Calculated properties

Au3Pd12Sb [P4/mmm]; r²SCAN; product of resistivity and electron mean free path along the least favourable axis 12.2 ×10⁻¹⁶ Ω m²; degree of transport spin polarisation 1 %
Ga4RuCo2Y [R-3m]; r²SCAN; product of resistivity and electron mean free path along the least favourable axis 61.8 ×10⁻¹⁶ Ω m²
Sn2PtIr [Pmma]; r²SCAN; product of resistivity and electron mean free path along the least favourable axis 16.0 ×10⁻¹⁶ Ω m²
Au2Cu5Si [I4/mmm]; r²SCAN; product of resistivity and electron mean free path along the least favourable axis 10.9 ×10⁻¹⁶ Ω m²
SnPt3Ba3 [Cmcm]; r²SCAN; product of resistivity and electron mean free path along the least favourable axis 90.4 ×10⁻¹⁶ Ω m²
Pd4Ag3Au [I4/mmm]; r²SCAN; product of resistivity and electron mean free path along the least favourable axis 11.8 ×10⁻¹⁶ Ω m²
Ca3Mg4Ag4 [Immm]; r²SCAN; product of resistivity and electron mean free path along the least favourable axis 19.2 ×10⁻¹⁶ Ω m²
Ca3Ag4Ga2 [C2/m]; r²SCAN; product of resistivity and electron mean free path along the least favourable axis 37.4 ×10⁻¹⁶ Ω m²
Mg4Ir [I4/m]; r²SCAN; product of resistivity and electron mean free path along the least favourable axis 15.9 ×10⁻¹⁶ Ω m²
Y4PtSeS2 [P2/m]; r²SCAN; product of resistivity and electron mean free path along the least favourable axis 27.2 ×10⁻¹⁶ Ω m²
NiSeCl [Pmmn]; r2SCAN+rVV10; product of resistivity and electron mean free path along the least favourable axis 61.0 ×10⁻¹⁶ Ω m²
ZnAuZr [Immm]; r²SCAN; product of resistivity and electron mean free path along the least favourable axis 28.0 ×10⁻¹⁶ Ω m²
Pt2VTi [P4/mmm]; r²SCAN; product of resistivity and electron mean free path along the least favourable axis 17.1 ×10⁻¹⁶ Ω m²
Rh2CrGa [I4/mmm]; r²SCAN; product of resistivity and electron mean free path along the least favourable axis 41.8 ×10⁻¹⁶ Ω m²
Sn3GaBa2 [Cm]; r²SCAN; product of resistivity and electron mean free path along the least favourable axis 37.2 ×10⁻¹⁶ Ω m²
Mn4MgS8 [R-3m]; r²SCAN; product of resistivity and electron mean free path along the least favourable axis 116 ×10⁻¹⁶ Ω m²; degree of transport spin polarisation 7 %
Y2AuZn16 [R3m]; r²SCAN; product of resistivity and electron mean free path along the least favourable axis 24.7 ×10⁻¹⁶ Ω m²
Ru2Y7Te2 [Imm2]; r²SCAN; product of resistivity and electron mean free path along the least favourable axis 84.6 ×10⁻¹⁶ Ω m²; degree of transport spin polarisation -22 %
AlPd2Y5 [I4/mcm]; r²SCAN; product of resistivity and electron mean free path along the least favourable axis 27.0 ×10⁻¹⁶ Ω m²; degree of transport spin polarisation -4 %
Eu3InP3 [Pnma]; r2SCAN+rVV10; product of resistivity and electron mean free path along the least favourable axis 386 ×10⁻¹⁶ Ω m²; degree of transport spin polarisation 47 %
TaNi5Cu2 [I4/mmm]; r²SCAN; product of resistivity and electron mean free path along the least favourable axis 19.5 ×10⁻¹⁶ Ω m²
Zn3PtY3Ge2 [P-62m]; r²SCAN; product of resistivity and electron mean free path along the least favourable axis 32.5 ×10⁻¹⁶ Ω m²
Sr2InBi4 [I4/mmm]; r2SCAN+rVV10; product of resistivity and electron mean free path along the least favourable axis 55.9 ×10⁻¹⁶ Ω m²
Pt2RhNi8 [C2/m]; r²SCAN; product of resistivity and electron mean free path along the least favourable axis 9.03 ×10⁻¹⁶ Ω m²; degree of transport spin polarisation 29 %